tetragonal Cu3Au2 [I4/mmm] was studied in r2SCAN+rVV10, where its calculated bandgap equals 0.00 eV.
cubic Ta2TiIr [Fm-3m] was studied in PBEsol+DMFT, where its calculated bandgap equals 0.00 eV.
Within MS1, W2Mo2P5As3 [Cm] (at 3 GPa) is found to have a calculated bandgap of 0.00 eV.
Within r2SCAN, orthorhombic Hf2Ni3P3 [Pnma] is found to have a calculated bandgap of 0.00 eV.
Within r2SCAN+rVV10, BaMgGeSe4 [P21/m] is found to have a calculated bandgap of 1.53 eV.
cubic Mo3Rh [Pm-3n] was studied in HSE03, where its calculated bandgap equals 0.00 eV.
orthorhombic Hf3InN [Cmcm] was studied in r2SCAN+rVV10, where its calculated bandgap equals 0.00 eV.
wurtzite ZnS [P63mc] (+4.5% shear strain between [0001] and [11-20]) was studied in DD-PBE0, where its calculated bandgap equals 3.40 eV. In the lab, unstrained ZnS (2H, P63mc) shows a band gap of 3.91 eV (2 K, gap at Gamma).
monoclinic C22H28F2O9 [C2] was studied in HSE06, where its calculated bandgap equals 5.00 eV.
monoclinic NaScAs2O7 [C2] was studied in PBEsol, where its calculated bandgap equals 3.60 eV.
Within HSE06, CuRhTe4 [P2/m] is found to have a calculated bandgap of 0.00 eV.
Within r2SCAN, C15 MgZn2 is found to have a calculated bandgap of 0.00 eV. When MgZn2 (P63/mmc) is measured, the band gap is 0 eV (metallic, no gap).